First-principles data

Q: What does r2SCAN give for AgCu(BF4)2 (P-3m1)?
A: The calculated smallest direct band-gap energy E<sub>g</sub>,dir is 1.18 eV.

Q: What does r2SCAN give for ordered CaAl<sub>0.5</sub>Ga<sub>0.5</sub>TaO<sub>5</sub> (C2, #5)?
A: The static relative permittivity is 28.2.

Task: estimate the r2SCAN+SOC result for Cr<sub>4</sub>SiSe<sub>8</sub> (F-43m, #216).
Answer: anisotropy constant K -0.019 MJ/m³ and magnetocrystalline anisotropy (MCA) -0.0083 meV per magnetic atom

Task: estimate the r2SCAN result for Y3Ag2In4 (C2/m).
Answer: K<sub>0</sub> 69 GPa

Q: What does PBE0 give for LuSc3O6 (Ia-3)?
A: The calculated smallest direct band-gap energy E<sub>g</sub>,dir is 6.27 eV, the calculated band gap including spin-orbit coupling is 6.25 eV, the D<sub>calc</sub> is 5.44 g/cc and the energy above the convex hull of competing phases is 20 meV per atom.

Q: What does r2SCAN give for BaLa<sub>2</sub>(TeO<sub>6</sub>)(O<sub>2</sub>) (P-1, #2)?
A: The nearest-neighbour O–O distance is 1.47 Å, the distance between the nearest tellurium and oxygen atoms is 1.91 Å, the distance between the nearest lanthanum and oxygen atoms is 2.37 Å and the distance between the nearest barium and oxygen atoms is 2.63 Å.

Task: estimate the r2SCAN result for Mg<sub>3</sub>Ir<sub>2</sub>PdIn<sub>3</sub> (P-62m, #189).
Answer: E<sub>form</sub> -0.38 eV atom⁻¹

Task: estimate the r2SCAN result for LiCo<sub>5</sub>S<sub>8</sub> (F-43m, #216) (remark: metallic, and in good metals electrons carry most of the heat).
Answer: ratio of bulk modulus to shear modulus 2.43, compressional wave velocity 5.92 km s⁻¹, transverse sound velocity 3.05 km s⁻¹, average elastic wave velocity v<sub>m</sub> 3.42 km s⁻¹, θ<sub>Debye</sub> 410 K and minimum lattice contribution to the thermal conductivity 1.1 W/(m K)

Task: estimate the r2SCAN result for Gd5Y11O24 (P1).
Answer: shear modulus 63.5 GPa, Young's modulus of elasticity 166 GPa, Poisson ratio (ν) 0.31, D<sub>calc</sub> 5.87 g/cc, modulus of hydrostatic compression 146 GPa and universal anisotropy 0.11

Q: What does PBEsol give for LiClF<sub>6</sub> (R-3, #148)?
A: The mean clamped-ion dielectric constant is 2.059, the mean long-wavelength refractive index is 1.435 and the signed birefringence (n<sub>ε</sub> − n<sub>ω</sub>) is 0.082.

Task: estimate the r2SCAN result for Pb<sub>3</sub>Bi<sub>24</sub>HfTe<sub>12</sub>Se<sub>12</sub>S<sub>4</sub> (Cm, #8).
Answer: net magnetization 0.00 μB per atom

Q: What does HSE06 give for a (100) slab of Cu<sub>3</sub>Sn (I4/mmm, #139) (9.6 Å thick film)?
A: The DOS within ~0.2 eV of E<sub>F</sub> is 0.231 states/eV per atom.

Task: estimate the r2SCAN result for RuSiP<sub>3</sub>O<sub>11</sub> (R-3c, #167).
Answer: principal component of the electric field gradient at the phosphorus site 5.29 ×10²¹ V/m² and phosphorus electric field gradient (EFG) asymmetry parameter 0.99

Task: estimate the r2SCAN result for the Mössbauer hyperfine parameters of 119Sn in Y<sub>4</sub>GaSnN (Cmcm, #63).
Answer: Sn isomer shift relative to CaSnO<sub>3</sub> or SnO<sub>2</sub> 1.73 mm/s, quadrupole splitting ΔE<sub>Q</sub> of Sn 0.53 mm/s, principal component of the electric field gradient at the tin site -6.37 ×10²¹ V/m² and tin electric field gradient (EFG) asymmetry parameter 0.01

Q: What does r2SCAN+SOC give for Y2RhSbO7 (Imma)?
A: The S<sub>undoped</sub>(900 K) is -159 μV K⁻¹.

Q: What does r2SCAN give for MnNi<sub>9</sub>Ge<sub>2</sub> (P4/mmm, #123)?
A: The E<sub>form</sub> is -0.22 eV atom⁻¹.